With r2SCAN+rVV10, we obtain for TlAm2Cl6 in P-31m, No. 162 a magnetization of 0.51 T and a Fermi-level spin polarization of 100 %.

With r2SCAN+U, we obtain for CaYMn2O6 in Pmn21, No. 31 a magnetization of 0.76 T and a Fermi-level spin polarization of 100 %.

Calculations on CdCr4Se8 in F-43m, No. 216 with r²SCAN yield a magnetization of 0.40 T and a Fermi-level spin polarization of 50 %.

With r²SCAN, we obtain for Ba3Ir4Zn2 in C2/m, No. 12 a magnetization of 0.055 T and a Fermi-level spin polarization of -30 %.

With r2SCAN+U, we obtain for Y2NpPuO8 in P-1, No. 2 a magnetization of 0.38 T.

Calculations on SrYNiO4 in I4mm, No. 107 with r2SCAN+U yield a magnetization of 0.14 T and a Fermi-level spin polarization of 100 %.

With r²SCAN, we obtain for LaPd4Bi in F-43m, No. 216 a magnetization of 0.047 T and a Fermi-level spin polarization of 9 %.

Calculations on Cs3RbZn2F9 in P-3m1 with r²SCAN yield a magnetization of 0.044 T and a Fermi-level spin polarization of -100 %.